| crystal | symmetry | theory | result | measured |
|---|---|---|---|---|
| TlMoF4 | C2/c, #15 | r2SCAN+U shifted to the HSE06 gap | static index of refraction (electronic only) 1.78; ε_∞ 3.18; index of refraction at 589 nm 1.82; long-wavelength Δn 0.033; birefringence Δn at 589 nm 0.044; Abbe value 28 | - |
| Na2MgGeBr6 | R3, #146 | r2SCAN+rVV10 shifted to the HSE06 gap | static index of refraction (electronic only) 1.99; ε_∞ 3.97; index of refraction at 589 nm 2.07; long-wavelength Δn 0.002; birefringence Δn at 589 nm 0.000; Abbe value 16 | - |
| Cs2Co(SO4)2·6H2O Tutton's salt | - | r2SCAN+U shifted to the HSE06 gap | static index of refraction (electronic only) 1.53; ε_∞ 2.34; index of refraction at 589 nm 1.54; long-wavelength Δn 0.012; birefringence Δn at 589 nm 0.012; Abbe value 77 | refractive index = 1.5132 (at 589 nm, greatest principal value, 298 K), size of the birefringence = 0.0075 (monoclinic Tutton's salt, single crystal, at 589 nm) |
| Pb3SeS2 | C2/c | r2SCAN+rVV10 shifted to the HSE06 gap | static index of refraction (electronic only) 3.83; ε_∞ 14.7; index of refraction at 589 nm 4.79; long-wavelength Δn 0.011; birefringence Δn at 589 nm 0.009; threshold energy for direct absorption of 1 per micrometer 0.95 eV | - |
| K2Pb3Cl8 | C2/m | r2SCAN+rVV10 shifted to the HSE06 gap | static index of refraction (electronic only) 1.81; ε_∞ 3.28; index of refraction at 589 nm 1.86; long-wavelength Δn 0.021; birefringence Δn at 589 nm 0.024; Abbe value 24 | - |
| LiVSeS | P63mc, #186 | r2SCAN shifted to the HSE06 gap | static index of refraction (electronic only) 3.29; ε_∞ 10.8; index of refraction at 589 nm 2.86; long-wavelength Δn 0.929; birefringence Δn at 589 nm 0.421; threshold energy for direct absorption of 1 per micrometer 1.56 eV | - |
| ZnCoF4 | C2/c, #15 | r2SCAN+U shifted to the HSE06 gap | static index of refraction (electronic only) 1.57; ε_∞ 2.47; index of refraction at 589 nm 1.59; long-wavelength Δn 0.013; birefringence Δn at 589 nm 0.013; Abbe value 65 | - |
| CsScV2S7 | C2 | r2SCAN+rVV10 shifted to the HSE06 gap | static index of refraction (electronic only) 2.55; ε_∞ 6.49; index of refraction at 589 nm 2.95; long-wavelength Δn 0.192; birefringence Δn at 589 nm 0.408; threshold energy for direct absorption of 1 per micrometer 2.42 eV | - |
| NaPaBrCl4 | C2/m, #12 | r2SCAN+rVV10 shifted to the HSE06 gap | static index of refraction (electronic only) 1.66; ε_∞ 2.75; index of refraction at 589 nm 1.68; long-wavelength Δn 0.039; birefringence Δn at 589 nm 0.043; Abbe value 38 | - |
| Rb2ZrTe3O12 | R-3m | r2SCAN shifted to the HSE06 gap | static index of refraction (electronic only) 1.82; ε_∞ 3.33; index of refraction at 589 nm 1.86; long-wavelength Δn 0.044; birefringence Δn at 589 nm 0.050; Abbe value 32 | - |
| C11H16Cl2N2OPdS | P-1, #2 | r2SCAN+rVV10 shifted to the HSE06 gap | static index of refraction (electronic only) 1.83; ε_∞ 3.36; index of refraction at 589 nm 1.89; long-wavelength Δn 0.177; birefringence Δn at 589 nm 0.212; Abbe value 19 | - |
| BaMnSn2F8 | P-1 | r2SCAN+U+rVV10 shifted to the HSE06 gap | static index of refraction (electronic only) 1.74; ε_∞ 3.02; index of refraction at 589 nm 1.77; long-wavelength Δn 0.072; birefringence Δn at 589 nm 0.092; Abbe value 29 | - |
| AlAsS3 | C2/m, #12 | r2SCAN+rVV10 shifted to the HSE06 gap | static index of refraction (electronic only) 2.53; ε_∞ 6.42; index of refraction at 589 nm 2.80; long-wavelength Δn 0.148; birefringence Δn at 589 nm 0.285; threshold energy for direct absorption of 1 per micrometer 2.05 eV | - |
| wolframite-type ScNbO4 | P2/c, #13 | r2SCAN shifted to the HSE06 gap | static index of refraction (electronic only) 2.16; ε_∞ 4.68; index of refraction at 589 nm 2.22; long-wavelength Δn 0.109; birefringence Δn at 589 nm 0.120; Abbe value 30 | - |
| RbTlMgBr6 | P312 | r2SCAN+rVV10 shifted to the HSE06 gap | static index of refraction (electronic only) 1.89; ε_∞ 3.58; index of refraction at 589 nm 2.00; long-wavelength Δn 0.064; birefringence Δn at 589 nm 0.110; threshold energy for direct absorption of 1 per micrometer 2.75 eV | - |
| NaLiSiAs2 | C2/m, #12 | r2SCAN shifted to the HSE06 gap | static index of refraction (electronic only) 2.89; ε_∞ 8.38; index of refraction at 589 nm 3.17; long-wavelength Δn 0.400; birefringence Δn at 589 nm 0.236; threshold energy for direct absorption of 1 per micrometer 0.91 eV | - |